Simulation summary

HSE06 + SOC run on orthorhombic Y2Se3 in Fddd finished: intrinsic thermopower at 900 K with a scattering rate proportional to the density of states = -398 μV K⁻¹
r2SCAN + SOC run on cubic TiRuRhGa in F-43m (remark: The undoped crystal's own electrons and holes change the coefficient by 10 μV/K or more up to 10²⁰ per cm³ at 300 K, up to 10²⁰ at 600 K and up to 10²⁰ at 900 K, and the second set's often at heavier doping and lower temperature too. Those values, of which some even have their sign reversed, hang on the overlap, and on giving electrons and holes the same relaxation time. HSE06 gives these bands a gap of 0.09 eV) finished: intrinsic thermopower at room temperature with a scattering rate proportional to the density of states = 82 μV K⁻¹, intrinsic thermopower at 600 K with a scattering rate proportional to the density of states = 71 μV K⁻¹, intrinsic thermopower at 900 K with a scattering rate proportional to the density of states = 66 μV K⁻¹
HSE06 + SOC run on Ba3Bi2O6 in I4/mmm finished: intrinsic thermopower at 600 K with a scattering rate proportional to the density of states = 833 μV K⁻¹, intrinsic thermopower at 900 K with a scattering rate proportional to the density of states = 568 μV K⁻¹
r2SCAN + SOC run on tetragonal Cu2BeSiSe4 in I-42m (remark: The undoped crystal's own electrons and holes change the coefficient by 10 μV/K or more up to 10¹⁸ per cm³ at 900 K, and the second set's often at heavier doping and lower temperature too. Those values hang on the gap, and on giving electrons and holes the same relaxation time. r2SCAN usually makes a gap too narrow. HSE06 gives these bands a gap of 1.63 eV) finished: intrinsic thermopower at 600 K with a scattering rate proportional to the density of states = -488 μV K⁻¹, intrinsic thermopower at 900 K with a scattering rate proportional to the density of states = -386 μV K⁻¹
r2SCAN + SOC run on ottemannite Sn2S3 in Pnma (remark: The undoped crystal's own electrons and holes change the coefficient by 10 μV/K or more up to 10¹⁹ per cm³ at 900 K, and the second set's often at heavier doping and lower temperature too. Those values hang on the gap, and on giving electrons and holes the same relaxation time. r2SCAN usually makes a gap too narrow. HSE06 gives these bands a gap of 1.23 eV) finished: intrinsic thermopower at 600 K with a scattering rate proportional to the density of states = 106 μV K⁻¹, intrinsic thermopower at 900 K with a scattering rate proportional to the density of states = 77 μV K⁻¹
r2SCAN + SOC run on Rb2PtI6 in Fm-3m (remark: The undoped crystal's own electrons and holes change the coefficient by 10 μV/K or more up to 10¹⁹ per cm³ at 600 K and up to 10²⁰ at 900 K, and the second set's often at heavier doping and lower temperature too. Those values, of which some even have their sign reversed, hang on the gap, and on giving electrons and holes the same relaxation time. r2SCAN usually makes a gap too narrow. HSE06 gives these bands a gap of 0.91 eV) finished: intrinsic thermopower at room temperature with a scattering rate proportional to the density of states = -612 μV K⁻¹, intrinsic thermopower at 600 K with a scattering rate proportional to the density of states = -357 μV K⁻¹, intrinsic thermopower at 900 K with a scattering rate proportional to the density of states = -262 μV K⁻¹
r2SCAN + SOC run on monoclinic BaNi2S4 in P2_1/m (remark: The undoped crystal's own electrons and holes change the coefficient by 10 μV/K or more up to 10¹⁸ per cm³ at 600 K and up to 10²⁰ at 900 K, and the second set's often at heavier doping and lower temperature too. Those values, of which some even have their sign reversed, hang on the gap, and on giving electrons and holes the same relaxation time. r2SCAN usually makes a gap too narrow. HSE06 gives these bands a gap of 1.95 eV) finished: intrinsic thermopower at 600 K with a scattering rate proportional to the density of states = -555 μV K⁻¹, intrinsic thermopower at 900 K with a scattering rate proportional to the density of states = -425 μV K⁻¹
r2SCAN + SOC run on kermesite (Sb2OS2) in P-1 finished: intrinsic thermopower at 900 K with a scattering rate proportional to the density of states = -737 μV K⁻¹
r2SCAN + SOC run on monoclinic PtSeO3 in P2_1/m finished: intrinsic thermopower at 900 K with a scattering rate proportional to the density of states = -558 μV K⁻¹
HSE06 + SOC run on trigonal LaMgAuP2 in P3m1 finished: intrinsic thermopower at 600 K with a scattering rate proportional to the density of states = 474 μV K⁻¹, intrinsic thermopower at 900 K with a scattering rate proportional to the density of states = 332 μV K⁻¹
r2SCAN + SOC run on orthorhombic AgInHfS4 in Imma (remark: The undoped crystal's own electrons and holes change the coefficient by 10 μV/K or more up to 10¹⁸ per cm³ at 900 K, and the second set's often at heavier doping and lower temperature too. Those values hang on the gap, and on giving electrons and holes the same relaxation time. r2SCAN usually makes a gap too narrow. HSE06 gives these bands a gap of 1.55 eV) finished: intrinsic thermopower at 600 K with a scattering rate proportional to the density of states = -792 μV K⁻¹, intrinsic thermopower at 900 K with a scattering rate proportional to the density of states = -537 μV K⁻¹
r2SCAN + SOC run on ZrAl3-type Pd3Tl in I4/mmm (remark: The undoped crystal's own electrons and holes change the coefficient by 10 μV/K or more up to 10²¹ per cm³ at 300 K, up to 10²¹ at 600 K and up to 10²¹ at 900 K, and the second set's often at heavier doping and lower temperature too. Those values, of which some even have their sign reversed, hang on the overlap, and on giving electrons and holes the same relaxation time) finished: intrinsic thermopower at room temperature with a scattering rate proportional to the density of states = -23 μV K⁻¹, intrinsic thermopower at 600 K with a scattering rate proportional to the density of states = -39 μV K⁻¹, intrinsic thermopower at 900 K with a scattering rate proportional to the density of states = -44 μV K⁻¹